Calculated properties

Q: What does r2SCAN give for RhP3 (Im-3)?
A: The E above hull is 0.0 meV/atom, the cohesive energy Ec is 4.57 eV/atom, the density of states at the Fermi level is 0.05 per eV per atom, the bare Sommerfeld coefficient is 0.48 mJ/(mol K²) and the density is 5.03 g/cm^3.
In the lab, it shows a density of 5.05 g/cm³ (skutterudite, 298 K, X-ray density).

Task: estimate the PBEsol+DMFT result for TiZrGe2As2 (P4mm).
Answer: electronic specific heat coefficient 5.106 mJ/(mol K²)

Task: estimate the r²SCAN+rVV10 result for Y8CAs3Te4 (R-3m).
Answer: E above hull 22 meV/atom, cohesive energy Ec 5.45 eV/atom, density of states at the Fermi level 0.36 per eV per atom, bare Sommerfeld coefficient 13.8 mJ/(mol K²), density 5.92 g/cm^3 and formation energy with SOC -1.593 eV/atom

Task: estimate the r2SCAN result for LaYCu2Ga2 (P-3m1).
Answer: E above hull 15 meV/atom, cohesive energy Ec 4.12 eV/atom, density of states at the Fermi level 0.59 per eV per atom, bare Sommerfeld coefficient 8.40 mJ/(mol K²) and density 6.61 g/cm^3

Q: What does r2SCAN give for RbPd2F5 (Imma)?
A: The heat capacity at constant volume (50 K) is 56.8 J/(mol K), the heat capacity at constant volume (100 K) is 104.0 J/(mol K), the heat capacity at constant volume (200 K) is 154.4 J/(mol K), the heat capacity at constant volume (298 K) is 175.2 J/(mol K), the heat capacity at constant volume (600 K) is 192.8 J/(mol K) and the heat capacity at constant volume (1000 K) is 196.8 J/(mol K).

Task: estimate the r²SCAN, harmonic result for FeSi-type RuSi.
Answer: r2SCAN first phonon gap ω_top/ω_bottom (no gap = 1) 1.04, phonon zero-point energy computed with the r2SCAN functional 50.4 meV/atom and lattice vibrational entropy (r2SCAN, T = 298 K) 44.6 J/(mol K)

Q: What does r²SCAN+rVV10 give for amorphous Si20.2Mg14.4Al4.3O61.2 (remark: a learned potential made the glass)?
A: The vibrational entropy S_vib at 300 K is 1.76 k_B per atom and the zero-point vibrational energy (ZPVE) is 93.7 meV/atom.

Q: What does PBEsol+DMFT give for Nb4SbSe8 (F-43m)?
A: The electronic specific heat coefficient is 43.16 mJ/(mol K²).

Task: estimate the r2SCAN result for Hf2RhZn (P4/mmm).
Answer: E above hull 65 meV/atom, cohesive energy Ec 5.44 eV/atom, density of states at the Fermi level 0.59 per eV per atom, bare Sommerfeld coefficient 5.60 mJ/(mol K²), density 12.46 g/cm^3 and formation energy with SOC -0.535 eV/atom

Q: What does r2SCAN give for Pt2B (P63/mmc)?
A: The E above hull is 91 meV/atom, the cohesive energy Ec is 6.04 eV/atom, the density of states at the Fermi level is 0.60 per eV per atom, the bare Sommerfeld coefficient is 4.26 mJ/(mol K²), the density is 17.36 g/cm^3 and the formation energy with SOC is -0.169 eV/atom.

Task: estimate the r²SCAN+rVV10 result for Rb4NaCe3Se8 (R-3m).
Answer: E above hull 16 meV/atom, cohesive energy Ec 4.22 eV/atom, density of states at the Fermi level 0.93 per eV per atom, bare Sommerfeld coefficient 34.9 mJ/(mol K²) and density 4.64 g/cm^3

Task: estimate the r2SCAN result for Ca2Ni3RhGa4 (P-4m2).
Answer: E above hull 30 meV/atom, cohesive energy Ec 4.03 eV/atom, density of states at the Fermi level 0.44 per eV per atom, bare Sommerfeld coefficient 10.4 mJ/(mol K²) and density 6.33 g/cm^3

Q: What does r2SCAN give for Ba2MgAu3In4 (P-4m2)?
A: The E above hull is 65 meV/atom, the cohesive energy Ec is 3.15 eV/atom, the density of states at the Fermi level is 0.57 per eV per atom, the bare Sommerfeld coefficient is 13.4 mJ/(mol K²), the density is 8.36 g/cm^3 and the formation energy with SOC is -0.595 eV/atom.

Task: estimate the PBEsol+DMFT result for CoRhPt4 (Cmmm) (1/1 superlattice).
Answer: electronic specific heat coefficient 74.46 mJ/(mol K²)

Task: estimate the PBEsol+DMFT result for AuCo2Sn2 (Pmma) (at the lattice parameters of CuCo2Sn2).
Answer: electronic specific heat coefficient 12.745 mJ/(mol K²)

Q: What does r2SCAN give for Sr2Au7In2 (C2/m)?
A: The E above hull is 59 meV/atom, the cohesive energy Ec is 3.45 eV/atom, the density of states at the Fermi level is 0.32 per eV per atom, the bare Sommerfeld coefficient is 8.4 mJ/(mol K²), the density is 11.76 g/cm^3 and the formation energy with SOC is -0.507 eV/atom.

Task: estimate the PBEsol+DMFT result for the IrRhCoAl3(110) surface (P4mm) (film 6.2 angstroms in thickness).
Answer: electronic specific heat coefficient 13.590 mJ/(mol K²)

Q: What does r²SCAN+rVV10 give for EuSnBr4 (R-3m)?
A: The E above hull is 60 meV/atom, the cohesive energy Ec is 3.49 eV/atom, the density of states at the Fermi level is 0.17 per eV per atom, the bare Sommerfeld coefficient is 2.40 mJ/(mol K²), the density is 4.73 g/cm^3 and the formation energy with SOC is -1.511 eV/atom.

Q: What does r2SCAN give for Sc9Hf2Zr (P4/mmm)?
A: The E above hull is 113 meV/atom, the cohesive energy Ec is 4.45 eV/atom, the density of states at the Fermi level is 0.99 per eV per atom, the bare Sommerfeld coefficient is 28.1 mJ/(mol K²), the density is 4.90 g/cm^3 and the formation energy with SOC is 0.107 eV/atom.

Q: What does r²SCAN+rVV10 give for MgInAlSe4 (I-4)?
A: The heat capacity at constant volume (50 K) is 58.1 J/(mol K), the heat capacity at constant volume (100 K) is 105.7 J/(mol K), the heat capacity at constant volume (200 K) is 147.7 J/(mol K), the heat capacity at constant volume (298 K) is 161.0 J/(mol K), the heat capacity at constant volume (600 K) is 170.8 J/(mol K) and the heat capacity at constant volume (1000 K) is 173.6 J/(mol K).

Q: What does r²SCAN+rVV10 give for amorphous GaGeSbSe (atomic ratio Ga:Ge:Sb:Se = 6:25:14:55) (remark: a learned potential made the glass)?
A: The vibrational entropy S_vib at 300 K is 4.97 k_B per atom and the zero-point vibrational energy (ZPVE) is 25.4 meV/atom.

Task: estimate the r2SCAN result for CuCdGaS3 (Cm).
Answer: vibrational entropy S_vib at T = 50 K 27.0 J/(mol K), vibrational entropy S_vib at T = 100 K 69.6 J/(mol K), vibrational entropy S_vib at T = 200 K 141.6 J/(mol K), vibrational entropy S_vib at T = 298 K 193.8 J/(mol K), vibrational entropy S_vib at T = 600 K 292.8 J/(mol K) and vibrational entropy S_vib at T = 1000 K 368.4 J/(mol K)

Task: estimate the PBEsol+DMFT result for V2AlC MAX phase (-0.5% biaxial strain parallel to (11-20)).
Answer: electronic specific heat coefficient 7.028 mJ/(mol K²)
When unstrained V2AlC (MAX phase, P63/mmc) is measured, the Sommerfeld coefficient is 9.08 mJ/(mol K²) (low-temperature heat capacity).

Q: What does r2SCAN give for YFe6Co6 (Immm)?
A: The E above hull is 101 meV/atom, the cohesive energy Ec is 4.75 eV/atom, the density of states at the Fermi level is 0.64 per eV per atom, the bare Sommerfeld coefficient is 19.5 mJ/(mol K²) and the density is 7.85 g/cm^3.

Q: What does r2SCAN give for ZrNiCuSi2 (I-4m2)?
A: The E above hull is 0.0 meV/atom, the cohesive energy Ec is 5.41 eV/atom, the density of states at the Fermi level is 0.25 per eV per atom, the bare Sommerfeld coefficient is 3.00 mJ/(mol K²) and the density is 6.46 g/cm^3.

Task: estimate the PBEsol+DMFT result for Gd2CuO4 (I4/mmm).
Answer: electronic specific heat coefficient 3.402 mJ/(mol K²)

Task: estimate the r2SCAN result for Sc2Se3 (R-3).
Answer: vibrational entropy S_vib at T = 50 K 16.0 J/(mol K), vibrational entropy S_vib at T = 100 K 56.5 J/(mol K), vibrational entropy S_vib at T = 200 K 124.0 J/(mol K), vibrational entropy S_vib at T = 298 K 169.5 J/(mol K), vibrational entropy S_vib at T = 600 K 254.0 J/(mol K) and vibrational entropy S_vib at T = 1000 K 317.0 J/(mol K)

Task: estimate the PBEsol+DMFT result for a sheet of VTe3 (P21/m) (1 layer).
Answer: electronic specific heat coefficient 24.088 mJ/(mol K²)

Q: What does r²SCAN+rVV10 give for Sb4As3 (R-3m)?
A: The E above hull is 18 meV/atom, the cohesive energy Ec is 2.90 eV/atom, the density of states at the Fermi level is 0.11 per eV per atom, the bare Sommerfeld coefficient is 1.82 mJ/(mol K²), the density is 6.33 g/cm^3 and the formation energy with SOC is 0.011 eV/atom.

Task: estimate the PBEsol+DMFT result for Ca2Ir2Ni (Immm).
Answer: electronic specific heat coefficient 7.460 mJ/(mol K²)

Task: estimate the r²SCAN+rVV10 result for Er5Bi3 (Pnma) (remark: 4f levels left out).
Answer: E above hull 0.0 meV/atom, density of states at the Fermi level 0.63 per eV per atom, bare Sommerfeld coefficient 11.92 mJ/(mol K²), density 10.89 g/cm^3 and formation energy with SOC -0.806 eV/atom

Task: estimate the r2SCAN result for rock-salt ScN (Fm-3m).
Answer: mean linear expansion coefficient α at 300 K 7.382 10⁻⁶/K, mode-averaged Grüneisen parameter at T = 300 K 1.737, Cp(300 K) 37.96 J/(mol K) and entropy at 298.15 K 29.90 J/(mol K)
Experimentally, it has a linear thermal expansion coefficient of 8.1 10⁻⁶/K (Debye-Scherrer X-ray diffraction), a heat capacity of 37.1 J/(mol K) (298.15 K) and a standard entropy of 29.7 J/(mol K) (cubic, 298 K).